Calculated properties

formula  symmetry  system  theory  result
PdSe2F  C2221  +1% uniaxial strain along [100]  DFT (r2SCAN)  first-shell Se bond distance (max.) 2.829 angstrom; avg. transverse strain εT -0.325 %
CaRhCuGe2  I-4m2  -  DFT (r2SCAN)  shear modulus 39.1 GPa; Young's modulus 104 GPa; Poisson's ratio (μ) 0.32; density ρ 6.62 g/cm3; bulk modulus B 97.7 GPa; universal anisotropic index 0.42